Calculated properties

r2SCAN predicts that Pd5Cu2 (space group C2/c) has a magnetisation of 0.12 T and a spin polarisation at Fermi level of -48 %.
r2SCAN gives Pd7Sb3 (space group C2/m) a states at Fermi level with spin-orbit coupling of 0.44 per eV per atom.
r²SCAN+rVV10 gives Cr2SnTe5 (space group P3) a formation energy of -0.32 eV/atom.
r2SCAN gives LaSb5O12 (space group R-3m) a mean Bader charge (La) of 2.26 e, a mean Bader charge (Sb) of 2.68 e and a mean Bader charge (O) of -1.31 e.
r2SCAN gives La6CoAg2N (space group P21/c) a field gradient Vzz (Co) of 4.66 ×10²¹ V/m², a field gradient's asymmetry (Co) of 0.89, a quadrupole coupling size (Co) of 47.3 MHz, a highest NQR line (Co) of 9.28 MHz, a field gradient Vzz (Ag) of -5.67 ×10²¹ V/m² and a field gradient's asymmetry (Ag) of 0.84.
r2SCAN gives Y2Rh5AgB2 (space group P4/mbm) a mean Bader charge (Y) of 1.71 e, a mean Bader charge (Rh) of -0.58 e, a mean Bader charge (Ag) of -0.20 e and a mean Bader charge (B) of -0.14 e.
r²SCAN+rVV10 gives PbVO3 (space group P4/mmm) a calculated band gap of 0.00 eV.
HSE06 predicts that ammineite (Cu(NH3)2Cl2) has a sizes of the largest moments within atomic spheres (Cu) of 0.69 μB.